{"compound": "CrPt5", "space_group": "Cmmm", "method": "MS-PBEl", "remark": "other calculations of this phase find no net moment", "total magnetic moment per formula unit [μB]": 2.89}